We ran r2SCAN with HSE06 band edges on AuCu/BP(110) (remark: this method failed its lab check) and found that its Schottky barrier to the conduction band is 1.23 eV and its Schottky barrier to the valence band is 0.72 eV.